Computed values

compound	space group	functional	remark	density [g/cm³]
Co3RuSc2	R-3m	r2SCAN meta-GGA	elastically unstable	7.02